Compound & Space group & Functional & Result \\
\hline
tetragonal Sc-Pt-Al compound ScPt5Al & P4/mmm & r2SCAN meta-GGA & states at Fermi level with spin-orbit coupling 0.57 per eV per atom; cohesive energy with spin-orbit coupling 5.68 eV/atom \\
rhombohedral Ba-Ca-Au-In compound BaCaAu4In2 & R-3m & r2SCAN meta-GGA & states at Fermi level with spin-orbit coupling 0.48 per eV per atom \\
HfRuRhGa & F-43m & r2SCAN meta-GGA & states at Fermi level with spin-orbit coupling 0.08 per eV per atom \\
monoclinic barium lanthanum telluride Ba2La3Te6 & C2/m & r2SCAN+rVV10 & states at Fermi level with spin-orbit coupling 0.34 per eV per atom \\
CrW2Se4S2 & Pc & r2SCAN+rVV10 & states at Fermi level with spin-orbit coupling 0.25 per eV per atom \\
tetragonal platinum gallium antimonide Pt9Ga2Sb & P4/mmm & r2SCAN meta-GGA & states at Fermi level with spin-orbit coupling 0.44 per eV per atom \\
orthorhombic hafnium copper nitride Hf3CuN & Cmcm & r2SCAN meta-GGA & states at Fermi level with spin-orbit coupling 0.60 per eV per atom; cohesive energy with spin-orbit coupling 6.30 eV/atom \\
hexagonal HfTiCAs & P-6m2 & r2SCAN meta-GGA & states at Fermi level with spin-orbit coupling 0.62 per eV per atom \\
rhombohedral Ta-Cr-Fe compound Ta2Cr3Fe & R-3m & r2SCAN meta-GGA & states at Fermi level with spin-orbit coupling 0.67 per eV per atom; cohesive energy with spin-orbit coupling 4.97 eV/atom \\
rhombohedral Ca-Mg-Au-Ga compound CaMg2Au2Ga2 & R-3m & r2SCAN meta-GGA & states at Fermi level with spin-orbit coupling 0.36 per eV per atom \\
tetragonal Y-Ir-In-Sn compound Y2Ir4InSn3 & P-4m2 & r2SCAN meta-GGA & states at Fermi level with spin-orbit coupling 0.58 per eV per atom \\
rhombohedral Mg-Pt-Ag compound Mg6PtAg & R-3m & r2SCAN meta-GGA & states at Fermi level with spin-orbit coupling 0.28 per eV per atom \\
cubic Ta-Fe-Ru compound Ta2FeRu & Fm-3m & r2SCAN meta-GGA & states at Fermi level with spin-orbit coupling 0.56 per eV per atom; cohesive energy with spin-orbit coupling 6.67 eV/atom \\
tetragonal ordered Ta0.5Nb2.5W2 & P4/mmm & r2SCAN meta-GGA & states at Fermi level with spin-orbit coupling 0.84 per eV per atom; cohesive energy with spin-orbit coupling 6.98 eV/atom \\
monoclinic Mg-Ir-Al compound Mg2Ir2Al3 & C2/m & r2SCAN meta-GGA & states at Fermi level with spin-orbit coupling 0.39 per eV per atom; cohesive energy with spin-orbit coupling 4.49 eV/atom \\
triclinic indium tin selenide InSnSe3 & P-1 & r2SCAN+rVV10 & states at Fermi level with spin-orbit coupling 0.24 per eV per atom \\